First-principles data

At the HSEsol level, Ag4 Ga1 Si3 Y2 (Amm2, #38) shows a unit cell volume (20 atoms) of 363.3 Å³.
At the PBEsol level, cesium bromide (F-43m, #216) shows a volume of the conventional unit cell (8 atoms) of 516.8 Å³ and a volume per atom of 64.60 Å³.
According to r²SCAN, Au2 S2 Se1 Sn1 (Cmc2_1, #36) has a unit cell volume (Z = 4) of 657.0 Å³.
According to r2SCAN+rVV10, K1 Na1 S4 (I-42d, #122) has a volume of the unit cell of 1183 Å³ and a number of formula units Z of 8.
At the r²SCAN level, Ca1 Mg2 S3 (C2/c, #15) shows a cell volume V (Z = 4) of 467.6 Å³ and a volume per atom of 19.48 Å³.
At the PBEsol level, NiTe (Cmcm) shows a conventional cell volume of 141.5 Å³ and a number of formula units Z of 4.
At the PBE+U level, Cr1 K6 O7 Ti1 (Pc, #7) shows a unit cell volume of 587.1 Å³ and a number of atoms in the cell of 30.
At the MACE-MPA-0 (machine-learned potential) level, tin dioxide (P3_221, #154) shows a unit-cell volume (Z = 3) of 174.2 Å³.
At the r²SCAN level, C1 Hf1 N1 Sc1 (P4/nmm, #129) shows a unit cell volume of 95.92 Å³ and a number of atoms in the cell of 8.
According to PBE+D3(BJ), Nb2 S7 Se1 W2 (Pm, #6) has a cell volume of 220.2 Å³ and a number of atoms in the cell of 12.
At the r²SCAN level, Pb6S2Te3Se (Amm2) shows a unit cell volume of 759.4 Å³ and a number of atoms in the cell of 24.
At the MACE-MPA-0 (machine-learned potential) level, Cu3AuAg8 (C2/m) shows a unit cell volume of 399.4 Å³ and a number of formula units Z of 2.
At the r2SCAN+D3(BJ)-ATM level, BaSrPtZn (R3m) shows a cell volume (hexagonal axes) of 416.0 Å³, a number of atoms in the cell of 12 and a volume per atom of 34.66 Å³.
At the r²SCAN level, Al1 B1 Mg1 O4 (Pnma, #62) shows a cell volume V (28 atoms) of 249.5 Å³.
At the AM05 level, Si3As4 (I-43d) shows a conventional cell volume of 576.5 Å³ and a number of formula units Z of 4.
At the GFN1-xTB (tight binding) level, Hf1 O16 Ti7 (P1, #1) shows a unit cell volume of 236.4 Å³, a number of formula units Z of 1 and a volume per atom of 9.850 Å³.